C13H15NO2 (P-1) by hybrid DFT (HSE06) → calculated band gap 4.04 eV
HfGeN2O (I4mm) by LAK → calculated band gap 0.79 eV